SnLaCa2O (space group P4/mmm, #123) was studied in r²SCAN, where its average Bader volume of Ca equals 14.8 Å3, its average Bader volume of La equals 24.8 Å3, its average Bader volume of Sn equals 49.5 Å3 and its average Bader volume of O equals 15.0 Å3.
HfTiP (space group Pnma) was studied in r²SCAN, where its Bader partial charge averaged over Hf sites equals 1.20 e, its Bader partial charge averaged over Ti sites equals 0.89 e and its Bader partial charge averaged over P sites equals -2.09 e.
the Cu(110)/GaTe monolayer junction was studied in r2SCAN+rVV10, where its unrelaxed work of adhesion equals 0.925 J/m2, its interlayer distance equals 2.454 angstrom, its WF of the contact equals 4.447 eV and its vacuum-level shift ΔE_vac upon sheet adsorption equals -0.492 eV.
ordered In4.5Ga0.5Pb (space group P4/mmm, #123) (+0.5% equibiaxial strain in (010)) was studied in r²SCAN, where its density of states N(E) averaged over approximately E_F ± 0.4 eV equals 0.465 states/eV per atom.
CeRh2Sn (space group Amm2) was studied in r²SCAN, where its reflectivity for light of wavelength 450 nm equals 57 %, its reflectivity for light of wavelength 550 nm equals 57 %, its reflectivity for light of wavelength 633 nm equals 56 % and its reflectivity for light of wavelength 650 nm equals 56 %.
Within r²SCAN, the (10-10) surface plane of ThNaKF6 (space group P-3, #147) (terminated by half a plane of Na, with F beneath, from the bulk band edges) is found to have a surface EA of 0.48 eV.
Within r2SCAN with HSE06 band edges, the S_P defect in Sr3P14 (space group P2_1/c, #14) (on the 4e position, fractional coordinates 0.43, 0.55, 0.82) (remark: further charges may be stable) is found to have a (+1/0) CTL above the VBM of 1.51 eV, a (+1/0) CTL below the CBM of 1.03 eV, a (0/-1) CTL above the VBM of 1.73 eV and a (0/-1) CTL below the CBM of 0.81 eV.
The (331) surface plane of InPtLi2 (space group F-43m, #216) was studied in r2SCAN+rVV10, where its specific surface energy equals 1.09 J/m2.
AlZrAg2 (space group Fm-3m, #225) was studied in r²SCAN, where its perceptual lightness L* equals 70, its color coordinate a* equals 4, its CIELAB b* equals -1 and its CIELAB chroma C* equals 5.
a-Si-Al-La-O-N (cation ratio Si:Al:La = 65:27:8, N/(N+O) = 0.53) was studied in r2SCAN+rVV10 (remark: a learned potential made the glass), where its gravimetric density equals 3.288 g/cm³, its elastic modulus equals 165.445 GPa, its average number of nearest neighbors per cation equals 4.348, its average bond length d_avg equals 1.867 angstrom and its formation energy E_f equals -2.028 eV/atom.
Cr3AlN2 (space group P63/mmc) (on the lattice of Ti3AlN2) was studied in r²SCAN, where its B_0 equals 82 GPa.
Within r2SCAN+U, Ti3MnSr4O12 (space group Im-3m, #229) is found to have a maximum magnetic moment on an individual atom of 2.58 μB, a μ_0M_s of 0.00 T and a ferromagnetic stabilization energy relative to the lowest competing magnetic order of -3 meV per magnetic atom.
Al3MoO6 (space group R-3) was studied in r2SCAN+U, where its atomic volume equals 9.4 Å³/atom.
CaCd2ZnO4 (space group P2/m) was studied in r2SCAN shifted to the HSE06 gap, where its theoretical onset–gap separation (E_onset − E_gap) equals 0.74 eV, its direct absorption onset at α = 10 μm⁻¹ equals 3.51 eV, its direct-transition absorption coefficient α(589 nm) equals 0.00 per μm and its ideal solar conversion efficiency of a 0.5 micron thick PV cell without phonon-assisted absorption equals 8.7 %.
Within r²SCAN, the Ir_Ge defect in Co7Ti4Ge6 (space group Im-3m, #229) (1-in-12 replacement) is found to have a substitution energy E_sub of 0.79 eV.
Within r2SCAN + SOC, n-type conduction in ordered Mg0.5Cd0.5S (space group P-4m2, #115) is found to have a thermopower at 900 K for a doping level of 1e+18 cm⁻³ of -453 uV/K, a thermopower at 900 K for a doping level of 1e+19 cm⁻³ of -260 uV/K and a thermopower at 900 K for a doping level of 1e+20 cm⁻³ of -100 uV/K.